| compound | symmetry | system | method | remark | result |
|---|---|---|---|---|---|
| Pb₅ZrTi₄O₁₅ | Cmm2 | Pb-site vacancy, site 2a at 0 0 0 | HSE06 hybrid DFT | - | (0/2−) CTL above the VBM 0.17 eV; (0/2−) CTL below the CBM 3.03 eV |
| melt-quenched amorphous O-Zr (33.3 at.% Zr, balance O) | - | B interstitial, mean over sites | r2SCAN meta-GGA | the same calculation in HSE06 failed its lab check; a learned potential made the glass | (3+/2+) CTL above the VBM 3.41 eV; (2+/+) CTL above the VBM 3.40 eV; (3+/+) CTL above the VBM 3.41 eV |
| RuSi4P4 | P1 | O on P's site, site 1a at 0.77 0.64 0.56 | HSE06 hybrid DFT | further charges may be stable | (+/−) CTL above the VBM 1.44 eV; (+/−) CTL below the CBM 0.80 eV; (−/2−) CTL above the VBM 2.22 eV; (−/2−) CTL below the CBM 0.02 eV |
| amorphous Y2O3 | - | interstitial C, mean over sites | HSE06 hybrid DFT | this method failed its lab check; a learned potential made the glass | (3−/4−) CTL above the VBM 3.85 eV; (3−/4−) CTL below the CBM 1.30 eV; (4+/2+) CTL above the VBM 2.67 eV; (4+/2+) CTL below the CBM 2.49 eV; (2+/0) CTL above the VBM 3.65 eV; (2+/0) CTL below the CBM 1.51 eV |
| BaNb₂O₆ | Pbam | Cl on the O site, site 4h at 0.2 0.54 0.5 | r2SCAN with HSE06 band edges | further charges may be stable | (+/0) CTL above the VBM 3.59 eV |
| MgHgS₂ | P3m1 | S-site vacancy, site 1a at 0 0 0.63 | HSE06 hybrid DFT | - | (2+/0) CTL above the VBM 1.06 eV; (2+/0) CTL below the CBM 0.67 eV |
| BaZn(BO₃)F | P6̄ | Si on the B site | r2SCAN with HSE06 band edges | - | (+/0) CTL above the VBM 3.07 eV; donor ionization energy (+/0) 2.40 eV; acceptor ionization energy (0/−) 3.94 eV; (0/−) CTL below the CBM 1.53 eV |
| CaGa₂O₄ | Pna2₁ | Si on the Ga site, site 4a at 0.09 0.69 0.67 | HSE06 hybrid DFT | further charges may be stable | (+/0) CTL above the VBM 4.83 eV; donor ionization energy (+/0) 0.04 eV |
| YScO3 | Ibca | Zr on Sc's site, site 8c at 0.46 0 0.25 | DD-RSH-CAM | - | (+/0) CTL above the VBM 5.93 eV; donor ionization energy (+/0) 1.01 eV; acceptor ionization energy (0/−) 6.16 eV; (0/−) CTL below the CBM 0.78 eV; (−/2−) CTL above the VBM 6.54 eV; (−/2−) CTL below the CBM 0.40 eV |
| Hf3O3N2 | Cm | Mn on Hf's site, site 2a at 0.05 0 0.68 | HSE06 hybrid DFT | - | (2+/+) CTL above the VBM 0.00 eV; (2+/+) CTL below the CBM 4.43 eV; (+/0) CTL above the VBM 0.25 eV; donor ionization energy (+/0) 4.18 eV; acceptor ionization energy (0/−) 0.84 eV; (0/−) CTL below the CBM 3.59 eV |
| Sr₂TbAlSe₅ | Cmc2₁ | Zr on the Tb site | HSE06 hybrid DFT | further charges may be stable; 4f levels left out | (+/0) CTL above the VBM 1.95 eV; donor ionization energy (+/0) 0.51 eV |
| hexagonal GaS | - | P on the S site | HSE06 hybrid DFT | - | acceptor ionization energy (0/−) 0.56 eV; (0/−) CTL below the CBM 1.77 eV |
| Si₂N₂O | Cmc2₁ | Si-site vacancy | PBE0 | v_Si(-3) may not be converged; v_Si(-4) may not be converged; v_Si can rearrange into a lower defect | (3−/4−) CTL above the VBM 4.88 eV |
| HfZrO₄ | Pc | Al-Y pair (Al_Zr–Y_Zr), an ordered alloy | PBE0 | - | (0/2−) CTL above the VBM 1.84 eV |
| Bi₂O₂(SO₄) | C2/c | Cl on the O site, site 8f at 0.25 0.47 0.62 | r2SCAN with HSE06 band edges | - | (+/0) CTL above the VBM 3.33 eV; donor ionization energy (+/0) 0.71 eV |
| NaTa₃O₈ | Ibam | Ta antisite on the Na site | HSE06 hybrid DFT | - | (4+/3+) CTL above the VBM 3.65 eV; (4+/3+) CTL below the CBM 0.58 eV |
| Sr2Sb2O2Se3 | C2/m | Nd on Sr's site | r2SCAN with HSE06 band edges | By its imaginary polar vibration the perfect crystal would distort at 0 K, and these numbers are for the undistorted form; 4f levels left out | (+/−) CTL above the VBM 0.86 eV; (+/−) CTL below the CBM 0.30 eV |
| ilmenite-type LiNbO₃ | - | O-site vacancy | r2SCAN with HSE06 band edges | further charges may be stable | (2+/+) CTL above the VBM 3.81 eV; (+/0) CTL above the VBM 3.94 eV |
| LiNbO3-type ZnGeO3 | R3c | Al on Zn's site | HSE06 hybrid DFT | - | (+/0) CTL above the VBM 3.67 eV; donor ionization energy (+/0) 0.01 eV |
| MgBeS₂ | I4̄2d | native Be interstitial | DD-RSH-CAM | further charges may be stable | (2+/0) CTL above the VBM 3.81 eV; (2+/0) CTL below the CBM 1.19 eV |
| SnS₂ | R3̄m | Sm on the Sn site, site 6c at 0 0 0.44 | HSE06 hybrid DFT | 4f levels left out | (+/0) CTL above the VBM 0.05 eV; donor ionization energy (+/0) 2.22 eV; acceptor ionization energy (0/−) 0.50 eV; (0/−) CTL below the CBM 1.77 eV |
| CdZn₄S₅ | P3m1 | In on the Cd site, site 1a at 0 0 0 | HSE06 hybrid DFT | further charges may be stable | (+/0) CTL above the VBM 2.52 eV; donor ionization energy (+/0) 0.05 eV |
| AgCuGa₂Te₂Se₂ | C2 | Ag-site vacancy | HSE06 hybrid DFT | - | acceptor ionization energy (0/−) 0.04 eV; (0/−) CTL below the CBM 1.15 eV |
| Ge₂P₂S₆ | Pc | Se on the S site, site 2a at 0.2 0.07 0.34 | r2SCAN+rVV10 with HSE06 band edges | further charges may be stable | (2+/0) CTL above the VBM 0.29 eV; (2+/0) CTL below the CBM 2.60 eV; (0/2−) CTL above the VBM 2.08 eV; (0/2−) CTL below the CBM 0.81 eV |
| SrMg2S3 | P-3m1 | Mg vacancy | r2SCAN with HSE06 band edges | further charges may be stable | (4+/2+) CTL above the VBM 0.19 eV; (4+/2+) CTL below the CBM 3.34 eV; (2+/−) CTL above the VBM 0.84 eV; (2+/−) CTL below the CBM 2.70 eV; (−/2−) CTL above the VBM 0.95 eV; (−/2−) CTL below the CBM 2.58 eV |
| Zn2TeSe | P-4m2 | F on Se's site | r2SCAN+rVV10 with HSE06 band edges | - | (+/−) CTL above the VBM 1.39 eV; (+/−) CTL below the CBM 0.59 eV |
| DyPS₄ | I4₁/acd | S-site vacancy, site 32g at 0.09 0.11 0.0 | r2SCAN with HSE06 band edges | further charges may be stable; 4f levels left out | (2+/+) CTL above the VBM 0.73 eV; (2+/+) CTL below the CBM 2.48 eV; (+/0) CTL above the VBM 1.06 eV; donor ionization energy (+/0) 2.15 eV |
| diamond cubic Si | - | Ge–vacancy pair (Ge_Si–V_Si) | r2SCAN meta-GGA | - | (2+/+) CTL above the VBM -0.11 eV; (+/0) CTL above the VBM 0.07 eV; acceptor ionization energy (0/−) 0.46 eV |
| MgBeO₂ | Pna2₁ | Li on the Mg site | DD-RSH-CAM | further charges may be stable | acceptor ionization energy (0/−) 2.72 eV; (0/−) CTL below the CBM 5.97 eV |
| monoclinic HfO2 | P21/c | Si on Hf's site next to interstitial N | PBE0 | the host may rearrange around Si_Hf–N_i(-3) | (−/3−) CTL above the VBM 4.04 eV |
| SrZn2O3 | Immm | Cl on O's site, site 2c at 0.5 0.5 0 | HSE06 hybrid DFT | - | (+/0) CTL above the VBM 2.97 eV; donor ionization energy (+/0) 0.01 eV |
| AuInS | P2₁/c | Sn on the In site | HSE06 hybrid DFT | - | (+/0) CTL above the VBM 1.37 eV; donor ionization energy (+/0) 0.02 eV |